compound, method, remark, electron barrier [eV]
amorphous Hf2Pr2O7 on GaN, r2SCAN with hybrid band edges, a learned potential made the glass; this method failed a lab check: barrier for electrons; 4f levels left out, 1.602